DFT results

Crystal	Symmetry	System	Functional	Result
tetragonal As4La2Ni3Pt	P-4m2, tetragonal	-	r²SCAN	unscreened intraband plasma energy 3.68 eV; unscreened plasma energy (minimum over polarisation directions) 3.02 eV; lowest plasmon excitation energy 15.99 eV; opaque-surface solar absorptance α_sol 47 %; daylight transmittance of a 10 nm film 31 %; hyperbolic bandwidth 0.00 eV
NaSb2	C2/m	-	r²SCAN+rVV10 shifted to the HSE06 gap	computed E_onset − Eg 0.59 eV; absorption threshold for vertical transitions at α = 10 μm⁻¹ 1.33 eV; direct absorption coefficient at 589 nm 49 per μm; ideal PCE at 0.5 μm absorber thickness (direct transitions only) 4.3 %
ramanite-(Rb) (RbB5O6(OH)4·2H2O)	-	-	r²SCAN+rVV10 shifted to the HSE06 gap	index of refraction for a-polarized light (589 nm) 1.50; index of refraction along b at a wavelength of 589 nm 1.46; refractive index for 589 nm light polarised parallel to the c-axis 1.45
monoclinic O7Rb2Se2	C2/c, monoclinic	-	r²SCAN shifted to the HSE06 gap	refractive index at 589 nm at 18° to the c axis 1.64; index of refraction at 22° to the a-axis for a wavelength of 589 nm 1.65; index of refraction along b at a wavelength of 589 nm 1.66
tetragonal Ba3GeO5	P4/ncc, tetragonal	-	r²SCAN	Vzz(Ge) -2.65 ×10²¹ V/m²; η of the EFG at Ge 0.00; magnitude of e²qQ/h at the Ge site 12.6 MHz; max. NQR freq. (Ge) 2.09 MHz
ZrWO4	I41/amd	-	r²SCAN+U	size of the spin moment per tungsten atom with spin-orbit interaction included 1.11 μB; total ms (with SOC) 1.98 μB per formula unit
orthorhombic Ge5Y2	Pmmn, orthorhombic	neutral Y-site vacancy, 2b site (0.25, 0.75, 0.69), under Y-rich conditions	r²SCAN	E_form 4.33 eV
Cu8GeS6	Pmn21	-	r²SCAN	me* (DOS) 0.28 m₀; Nc at 300 K 3.7e+18 cm⁻³; gap to the next-higher conduction band 0.16 eV; mh 1.8 m₀; mdh* 1.6 m₀; effective density of states for holes at T = 300 K 5.1e+19 cm⁻³